According to DFT (PBEsol), MnCoS2 (space group R-3m) (remark: other calculations of this phase find no net moment) has a magnetic moment of 5.61 μB per formula unit.

According to r²SCAN+rVV10, CsLiY2S4 (space group Cmcm) has a net magnetic moment of 0.00 μB per formula unit.

According to r²SCAN+rVV10, Ba3La2Sb2Se3 (space group R3m) has a net moment of 0.00 μB/formula unit.

According to r²SCAN+U, Li3V2O4F2 (space group P2_1/m) has a net magnetic moment of 3.00 μB per formula unit.

At the r2SCAN meta-GGA level, Pa2Ir2In (space group P4/mbm) shows a magnetic moment of 0.00 μB per formula unit.

According to r2SCAN meta-GGA, CsLiPb2 (space group Fd-3m) has a net magnetic moment of 0.00 μB per formula unit.

At the MS-PBEl level, PuIr3B2 (space group P6/mmm) (remark: other calculations of this phase find no net moment) shows a net magnetic moment of 5.12 μB/formula unit.

According to DFT (PBE), EuLuCl6 (space group P-6) (remark: another spin order may be lower) has a total spin moment of 6.0 μB/formula unit.

At the r2SCAN meta-GGA level, Mn4FeCo3 (space group Pmmm) (remark: another spin order may be lower) shows a total magnetic moment of 15.16 μB per formula unit.

According to r2SCAN meta-GGA, ThNiC (space group P4_2/mmc) has a magnetic moment of 0.00 μB/formula unit.

At the r2SCAN meta-GGA level, CoCuBe2 (space group P4/mmm) shows a total magnetic moment per formula unit of 0.00 μB.

At the r²SCAN+U level, CuGaO2 (space group P-6m2) shows a total magnetic moment of 0.00 μB per formula unit.